LiAgGa2Se3Te in P1 by vdW-DF-cx => hole effective mass m$_{h}$* harmonically averaged over directions 0.326 m_e
Cs3RbK2Au3Cl3 in Cm by r2SCAN (remark: doubtful) => hole effective mass m$_{h}$* harmonically averaged over directions 3.329 m_e
ordered Si$_{0.5}$Ge$_{2.5}$N$_{4}$ in #6, sheared by +3.6% between the [001] and [010] axes by HSE06 (remark: doubtful: two programs disagree under PBEsol) => hole effective mass m$_{h}$* harmonically averaged over directions 7.736 m_e
SrAl2S4 in I422 by r2SCAN => hole effective mass m$_{h}$* harmonically averaged over directions 1.381 m_e
YAB (YAl$_{3}$B$_{4}$O$_{12}$) in #155, at 8 GPa by HLE17 (remark: doubtful) => hole effective mass m$_{h}$* harmonically averaged over directions 8.944 m_e
CaBeSbH in #156 by PBEsol+D3(BJ) => hole effective mass m$_{h}$* harmonically averaged over directions 0.531 m_e
MoHgInF$_{6}$ (molybdenum mercury indium fluoride) in #149 by r2SCAN => hole effective mass m$_{h}$* harmonically averaged over directions 2.030 m_e
ordered In$_{0.125}$Ga$_{0.375}$Al$_{0.5}$P in #160 by r2SCAN => hole effective mass m$_{h}$* harmonically averaged over directions 0.404 m_e, Hill-averaged shear modulus G$_{H}$ 50.48 GPa, aggregate Young's modulus Y (VRH) 126.6 GPa, elastic stiffness c11 162.0 GPa, elastic stiffness c12 51.98 GPa
ScTl$_{5}$S$_{4}$ (scandium thallium sulfide) in #12 by r2SCAN+rVV10 => hole effective mass m$_{h}$* harmonically averaged over directions 0.461 m_e
ZnMoO$_{4}$ (zinc molybdenum oxide) in #88 by SG4 => hole effective mass m$_{h}$* harmonically averaged over directions 3.286 m_e
Li2LaYSe4 in P2/m by r2SCAN+D3(BJ) => hole effective mass m$_{h}$* harmonically averaged over directions 0.795 m_e
CaPdH$_{6}$ (calcium palladium hydride) in #166 by LDA (VWN) => hole effective mass m$_{h}$* harmonically averaged over directions 0.336 m_e
LaBi$_{2}$O$_{4}$Cl in #123 by PBEsol => hole effective mass m$_{h}$* harmonically averaged over directions 0.990 m_e, median energy of optical transitions 6.018 eV
CClN in #44 by TASK => hole effective mass m$_{h}$* harmonically averaged over directions 1.633 m_e
ordered Ga$_{0.8}$Al$_{0.2}$P$_{0.4}$As$_{0.6}$ in #160 by AK13 => hole effective mass m$_{h}$* harmonically averaged over directions 0.241 m_e
Cu$_{4}$ZrS$_{4}$ (copper zirconium sulfide) in #121 by r2SCAN (remark: doubtful) => hole effective mass m$_{h}$* harmonically averaged over directions 1.558 m_e